Calculated properties

Task: estimate the r²SCAN result for 1H-CaAlSi in P-6m2.
Answer: interband ε2 (0.5 eV) 0.00, interband ε2 (0.75 eV) 0.00, interband ε2 (1 eV) 5.0, interband ε2 (1.25 eV) 22, interband ε2 (1.5 eV) 9.5 and interband ε2 (2 eV) 7.4

Task: estimate the r²SCAN result for CuIn2PS2 in I-4m2.
Answer: rms displacement at 298 K (S, c) 0.098 Å and rms displacement at 298 K (S, perpendicular to c) 0.097 Å

Task: estimate the r²SCAN+U shifted to the HSE06 gap result for BaTi6O11 in Cmc21.
Answer: computed onset above band gap 0.08 eV, onset of direct absorption at 10 per μm 1.69 eV, direct absorption at 589 nm 35 per μm and efficiency of an ideal solar cell 0.5 μm thick by direct absorption 30.8 %

Task: estimate the r²SCAN result for BaAu2GeS2Se2 in P21212.
Answer: energy of formation -0.85 eV/atom

Task: estimate the r²SCAN+rVV10 result for BaPu2Se4 in Cmcm.
Answer: electrons per atom (filled shells, Ba 5p) 6.0, band centre from the valence band top (filled shells, Ba 5p) -12.98 eV, electrons per atom (filled shells, Pu 6d) 2.0, electrons per atom (filled shells, Pu 5f) 5.3, band centre from the valence band top (filled shells, Pu 5f) -0.63 eV and electrons per atom (filled shells, Se 4p) 4.7

Task: estimate the r²SCAN result for EuCr2As2 in I4/mmm.
Answer: states at the Fermi level 0.69 per eV per atom

Q: What does r²SCAN give for In2Ga2AsP3 in R3m (at 1 GPa)?
A: The volume is 23.5 Å³/atom.

Task: estimate the r²SCAN result for Rb2ZnNp3O12 in C2/m.
Answer: electron mass (along b) 20 m_e